DFT results

formula & space group & system & method & remark & result \\
\hline
sodium vanadium fluoride (Na$_2$VF$_5$) & No. 15 & - & r²SCAN+U & - & average Bader volume per Na atom 8.5 Å^3; average Bader volume per V atom 7.8 Å^3; average Bader volume per F atom 16.0 Å^3 \\
calcium copper zinc oxide (CaCu$_2$ZnO$_4$) & No. 131 & - & DFT (r2SCAN) & not an altermagnet & current spin polarization along the optimal direction 0.00 %; max. AM spin splitting 0.00 eV; average altermagnetic (AM) splitting of opposite-spin bands 0.000 eV \\
cesium tellurate & No. 62 & (101)-oriented surface & r²SCAN+rVV10 & - & surface energy γ 0.31 J m⁻² \\
Li$_2$CrO$_2$F & No. 164 & - & r²SCAN+U & - & average Bader volume per Li atom 2.9 Å^3; average Bader volume per Cr atom 7.4 Å^3; average Bader volume per O atom 12.1 Å^3; average Bader volume per F atom 13.8 Å^3 \\
Cu$_2$GaSe$_2$S & No. 9 & - & DFT (r2SCAN) & - & volume per atom 20.2 A^3/atom \\
LaHfCu intermetallic & No. 129 & - & DFT (r2SCAN) & - & lanthanum 5d occupation number per atom 2.4; occupied La 5d band center relative to the Fermi level -1.19 eV; lanthanum 4f occupation number per atom 0.1; occupied La 4f band center relative to the Fermi level -1.00 eV; hafnium 5d occupation number per atom 3.1; occupied Hf 5d band center relative to the Fermi level -1.82 eV \\
Ag$_2$HgSnTeS$_3$ & No. 8 & n-type carriers & HSE06 with spin–orbit coupling & - & (S²σ/τ)_max at T = 300 K 1.3 ×10¹⁰ W/(m K² s); (S²σ/τ)_max at T = 600 K 3.7 ×10¹⁰ W/(m K² s); (S²σ/τ)_max at T = 900 K 7.3 ×10¹⁰ W/(m K² s) \\
Ti$_2$In intermetallic & No. 194 & - & hybrid DFT (HSE06) & - & lowest q = 0 optical phonon frequency ν$_{opt}$ (minus sign if imaginary) 70.39 cm⁻¹ \\
Ca$_3$Au$_{14}$Bi intermetallic & No. 156 & - & DFT (r2SCAN) & - & formation energy per atom -0.43 eV atom⁻¹ \\
Mg2GeS4 & Pnma & - & DFT (r2SCAN) & - & frequency of the highest phonon mode 452 cm⁻¹; frequency of the highest longitudinal optical (LO) mode at the Γ point 452 cm⁻¹; phonon band center 236 cm⁻¹; Debye temperature from the mean phonon frequency 453 K; maximum phonon gap width Δω$_{max}$ 25 cm⁻¹; zero-point energy 43.9 meV/atom \\
gadolinium indium oxide (Gd$_3$InO$_6$) & No. 148 & - & hybrid DFT (HSE06) & - & calculated minimum vertical gap between the valence and conduction bands 5.20 eV \\
PrNi intermetallic & No. 63 & - & DFT (r2SCAN) & - & shear modulus 15.9 GPa; modulus of elasticity 43.8 GPa; Poisson's ratio (μ) 0.38; density 7.44 g cm⁻³; bulk modulus 60.3 GPa; elastic anisotropy index Aᵁ 1.3 \\
BaIr$_2$Cu intermetallic & No. 160 & - & DFT (r2SCAN) & - & C11 268 GPa; C12 105 GPa; C13 18.0 GPa; C33 135 GPa; C44 9.4 GPa; C14 5.1 GPa \\
barium vanadium nitride (Ba$_4$VN$_4$) & No. 2 & - & r²SCAN with spin–orbit coupling & The undoped crystal's own electrons and holes change the coefficient by 10 μV/K or more up to 10¹⁹ per cm³ at 300 K, up to 10²⁰ at 600 K and up to 10²⁰ at 900 K, and the second set's often at heavier doping and lower temperature too. Those values, of which some even have their sign reversed, hang on the gap, and on giving electrons and holes the same relaxation time. r2SCAN usually makes a gap too narrow. HSE06 gives these bands a gap of 0.36 eV & intrinsic S(300 K) along the σ$_{max}$ axis 57 μV/K; intrinsic S(600 K) along the σ$_{max}$ axis 69 μV/K; intrinsic S(900 K) along the σ$_{max}$ axis 57 μV/K; S (undoped, second-best conducting axis, 300 K) -196 μV/K; S (undoped, second-best conducting axis, 600 K) -125 μV/K; S (undoped, second-best conducting axis, 900 K) -81 μV/K \\
indium gallium nitride (InGa$_2$N$_3$) & No. 9 & - & DFT (r2SCAN) & - & average Bader volume per In atom 14.6 Å^3; average Bader volume per Ga atom 9.5 Å^3; average Bader volume per N atom 14.1 Å^3 \\
radium indium phosphide (RaInP) & No. 62 & - & r²SCAN+rVV10 & - & principal EFG component V$_{zz}$ at the Ra site 13.1 ×10²¹ V/m²; asymmetry parameter of the electric field gradient at Ra 0.84; principal EFG component V$_{zz}$ at the In site 10.1 ×10²¹ V/m²; asymmetry parameter of the electric field gradient at In 0.04; magnitude of the In quadrupole coupling constant 188 MHz; highest ν$_{NQR}$(In) 31.3 MHz \\
gamma-silicon nitride & No. 227 & interstitial H atom, in the growth limit that most favours this defect & r²SCAN with HSE06 band edges & - & defect formation energy at mid-gap 2.58 eV \\
Y$_2$Cu$_2$In$_3$ intermetallic & No. 12 & - & DFT (r2SCAN) & - & indium 5p occupation number per atom 2.4; occupied In 5p band center relative to the Fermi level -2.89 eV \\
hafnium titanium tin oxide (HfTiSnO$_6$) & No. 33 & - & r²SCAN, of the electrons alone, at long wavelengths & - & refractive index anisotropy (Δn) 0.079; refr. index 2.223 \\
hafnium titanium nitride (HfTi$_3$N$_2$) & No. 38 & - & r²SCAN+rVV10 & - & DOS within ~0.2 eV of E$_F$ 0.440 states/eV per atom \\
In$_3$GaBi$_4$ intermetallic & No. 215 & - & r²SCAN+rVV10 & - & 400–700 nm absorption cross section per volume of a sphere in water in the small-particle limit 11 μm²/μm³; 700–1350 nm absorption cross section per volume of a sphere in water in the small-particle limit 3.9 μm²/μm³ \\
RhPt$_8$Pd$_2$ intermetallic & No. 12 & (100)-oriented surface, 6.8 Å thick film & r²SCAN+SOC & - & calculated VBM–CBM gap 0.00 eV \\
Ga5As3S3 & Pmm2 & Pm on Ga's site, site 2g at 0 0.35 0.03, in the growth that favours it most & r²SCAN with HSE06 band edges & - & formation energy at the VBM for charge state 0 1.29 eV; formation energy at the VBM for charge state -2 5.22 eV \\
CaY$_4$ intermetallic & No. 87 & - & DFT (r2SCAN) & - & Bader partial charge averaged over Ca sites 1.09 e; Bader partial charge averaged over Y sites -0.20 e \\